Task: estimate the DFT-HSE06 result for Fr2NaAcI6 (#225).
Answer: computed Eg (direct) 4.51 eV, computed energy gap including spin-orbit interaction 4.28 eV and computed smallest same-k valence-to-conduction gap with SOC 4.28 eV

Task: estimate the DFT-PBEsol result for Cr3Si (Fm-3m) (+1.6% uniaxial strain along [001], other dimensions held) (remark: without LO-TO splitting).
Answer: highest optical phonon frequency at Γ 379 1/cm

Task: estimate the r2SCAN with HSE06 band edges result for Tb(i) in terbium(III) phosphate (#141) (in the growth environment that most promotes this defect).
Answer: formation energy E_f of the defect with charge -3 for a Fermi level at the top of the valence band 25.86 eV

Task: estimate the DFT-r2SCAN result for BiNb2O6 (#12).
Answer: mean atoms-in-molecules (AIM) basin volume for Bi 18.5 Å^3, mean atoms-in-molecules (AIM) basin volume for Nb 10.0 Å^3 and mean atoms-in-molecules (AIM) basin volume for O 14.9 Å^3